HfTi3P2 [I4mm], neutral Ti vacancy, site 4b at 0 0.5 0.18, Ti-rich
functional: r2SCAN
formation enthalpy: 1.07 eV

CoAsTe [Pmn21]
functional: r2SCAN+rVV10
E_f: -0.24 eV/atom

LaPdPtZn [R3m]
functional: r2SCAN
unscreened Drude plasma energy: 4.38 eV
minimum Drude plasma frequency over polarization directions: 3.29 eV
lowest plasmon excitation energy: 8.89 eV
−ε′/ε″ (633 nm): 0.43
total solar absorptance of an opaque surface: 41 %
visible transmittance T_vis at a film thickness of 10 nm: 36 %

SrCaZnP2 [Cmc21]
functional: r2SCAN with HSE06 band edges
p-type pinning level above the valence band edge: -0.29 eV
E_C − E_F at the n-type dopability limit: -0.31 eV

Rb2TcCl6 [Fm-3m]
functional: r2SCAN+rVV10
volume per atom: 26.7 A^3/atom

MoO3(100)/cubic ZnS(110) interface
functional: r2SCAN+rVV10
work of separation: 0.301 J m⁻²
minimum atom–atom distance between film and substrate: 2.20 Å
interface dipole Δ: 0.363 eV

MgB2C [Amm2]
functional: r2SCAN
ρ_calc: 2.53 g/cc
ΔE vs. competing phases: 137 meV atom⁻¹
cohesive energy E_c: 5.50 eV/atom
DOS at E_F: 0.14 per eV per atom

Ce3CmV4O16 [C222]
functional: r2SCAN+U
size of the spin moment per cerium atom with spin-orbit interaction included: 0.92 Bohr magnetons
absolute local spin moment on curium including SOC: 6.28 Bohr magnetons
spin contribution to the total magnetic moment with SOC: 9.80 μB per formula unit

ZrTi2Ni2Pd2As4 [Pm]
functional: HSE06 with spin–orbit coupling
σ/τ at zero doping and T = 300 K: 17 ×10¹⁸ per Ω m s
σ/τ at zero doping and T = 600 K: 20 ×10¹⁸ per Ω m s
σ/τ at zero doping and T = 900 K: 24 ×10¹⁸ per Ω m s

Ca2ZnRhO5 [Cmc21]
functional: r2SCAN
per-atom electron population of the occupied Zn(3d) states: 9.9
occupied Zn 3d band centre relative to E_F: -5.41 eV
per-atom electron population of the occupied Rh(4d) states: 7.1
occupied Rh 4d band centre relative to E_F: -3.33 eV
per-atom electron population of the occupied O(2p) states: 5.2
occupied O 2p band centre relative to E_F: -3.21 eV

La2PTe [R-3m]
functional: HSE06
remark: without LO-TO splitting
maximum zone-center phonon frequency (no LO-TO splitting): 254 1/cm

CaTiN2(100) slab [Pmmn], 9.0 Å film
functional: r2SCAN+rVV10
E_vac − E_CBM: 2.20 eV

TaNb3O8F4 [Pmm2]
functional: HSEsol
computed minimum direct band gap: 3.397 eV

ZrAgCu4 [F-43m]
functional: PBEsol
remark: without LO-TO splitting
maximum zone-center phonon frequency (no LO-TO splitting): 333 1/cm

LaZn2Al3 [C2/m]
functional: r2SCAN
per-atom electron population of the occupied Al(3p) states: 2.4
occupied Al 3p band centre relative to E_F: -3.69 eV

SrAl2Te4 [I422], (100) surface, 16.4 Å film
functional: r2SCAN
E_vac − E_CBM: 3.70 eV

TiNb4S8 [P63/mmc]
functional: r2SCAN
per-atom electron population of the occupied Ti(3d) states: 2.7
occupied Ti 3d band centre relative to E_F: -3.40 eV
per-atom electron population of the occupied Nb(4d) states: 4.2
per-atom electron population of the occupied S(3p) states: 4.4
occupied S 3p band centre relative to E_F: -4.04 eV

LiHC2O2 [P-1], electron transport
functional: r2SCAN with spin–orbit coupling
thermoelectric power (TEP) at room temperature with doping of 1e+18 per cubic centimetre: -719 μV K⁻¹
thermoelectric power (TEP) at room temperature with doping of 1e+19 per cubic centimetre: -521 μV K⁻¹
thermoelectric power (TEP) at room temperature with doping of 1e+20 per cubic centimetre: -325 μV K⁻¹
thermoelectric power (TEP) at room temperature with doping of 1e+21 per cubic centimetre: -142 μV K⁻¹

α-B [R-3m]
functional: r2SCAN
convex hull distance ΔE_hull: 0.0 meV atom⁻¹
cohesive energy E_c: 6.19 eV/atom
ρ_calc: 2.48 g/cc
experiment: B (phase not stated): cohesive energy 6.11 eV per atom; B (α-rhombohedral, R-3m): density 2.46 g/cm³ (293 K)

2H-TaTe2 [P63/mmc]
functional: r2SCAN+rVV10
highest spin moment in any atom-centred sphere: 0.45 Bohr magnetons

Ba3SnO [Imma]
functional: r2SCAN+rVV10
total solar absorptance of an opaque surface: 62 %
visible transmittance T_vis at a film thickness of 10 nm: 38 %
hyperbolic bandwidth: 0.00 eV
mean imaginary dielectric constant ε₂ due to interband transitions at wavelengths of 800 to 2500 nm: 11

Sc3MnS6 [R3], La substituting for Sc (site 1 of 3), 1 in 9
functional: PBEsol+DMFT
largest persistent d-electron local moment in the paramagnet: 4.401 Bohr magnetons
maximum short-time (τ = 0) d-shell moment: 4.455 Bohr magnetons

Cs2PdICl3 [Amm2]
functional: r2SCAN+rVV10
per-atom electron population of the occupied Cl(3p) states: 5.6
mean energy of the filled chlorine 3p states measured from the valence band edge: -2.42 eV

Ba2AgIn4Ga3 [P-4m2]
functional: r2SCAN
ρ_calc: 6.62 g/cc

chalcopyrite CuInTe2, interstitial Cu
functional: HSE06
(+/0) donor level above the valence band: 1.02 eV
(+/0) donor level below the conduction band: 0.00 eV

chalcopyrite CuAlTe2, temperature: 300, mass of: Al, mass: 69.7
functional: Boltzmann equation in the hybrid HSE06, with Al's mass set to 69.7
relative coherence contribution to the lattice thermal conductivity at room temperature (BTE, HSE06, mass of one element modified): 1.24 %
four-phonon scattering fraction for heat-carrying phonons at room temperature (BTE, HSE06, one element's mass changed): 16.5 %
phonon mean free path at 50% cumulative lattice thermal conductivity at room temperature (BTE, HSE06, one element's mass changed): 164.7 nm
a-axis lattice thermal conductivity at room temperature (BTE, HSE06, atomic mass of one element modified): 9.04 W/(m·K)
BTE-calculated LTC along the b axis at room temperature using the HSE06 hybrid functional with one element assigned a different mass: 9.04 W/(m·K)
HSE06 phonon thermal conductivity in the c direction at room temperature from the Boltzmann transport equation with the mass of one atomic species changed: 9.47 W/(m·K)

EuGeSbO6 [P312]
functional: r2SCAN
average partial charge on europium by Bader partitioning: 2.24 e
average partial charge on germanium by Bader partitioning: 2.54 e
average partial charge on antimony by Bader partitioning: 3.07 e
average partial charge on oxygen by Bader partitioning: -1.31 e

monoclinic ZrO2 [P21/c], Ca–Y defect pair (Ca_Zr–Y_Zr)
functional: HSE06
remark: the host may rearrange around Ca_Zr–Y_Zr(0); the host may rearrange around Ca_Zr–Y_Zr(-1)
(0/−) acceptor level above the valence band: 0.89 eV
(0/−) acceptor level below the conduction band: 4.32 eV

La4OsRhCl2 [P2/m]
functional: r2SCAN+rVV10
unscreened Drude plasma energy: 2.95 eV
minimum Drude plasma frequency over polarization directions: 1.11 eV
lowest plasmon excitation energy: 11.09 eV
total solar absorptance of an opaque surface: 60 %
visible transmittance T_vis at a film thickness of 10 nm: 41 %
hyperbolic bandwidth: 0.16 eV

olivine-type Mg2SnS4
functional: r2SCAN
V_zz at the Sn nucleus: -3.75 ×10²¹ V/m²
EFG asymmetry (Sn): 0.72

PdGeS3 [C2/m], F substituting for S, site 4i at 0.13 0 0.97
functional: r2SCAN+rVV10 with HSE06 band edges
(+/0) donor level above the valence band: 1.41 eV
(+/0) donor level below the conduction band: 0.81 eV
(0/−) acceptor level above the valence band: 1.52 eV
(0/−) acceptor level below the conduction band: 0.70 eV

Zn3P2S8 [P-4n2], As substituting for S, site 8i at 0.02 0.75 0.86
functional: r2SCAN with HSE06 band edges
zero-phonon line for electron capture in charge state 0: 2.01 eV
lattice relaxation energy for electron capture by the 0 charge state: 0.57 eV
mean energy of the phonons coupled to electron capture by a center of charge 0: 30 meV
lower-bound estimate of the Huang–Rhys parameter S for electron trapping in charge state 0: 18.8
configuration-coordinate crossing-point barrier for electron capture by the 0 charge state: 0.91 eV
luminescence band maximum for radiative capture of an electron by the defect with charge 0: 1.44 eV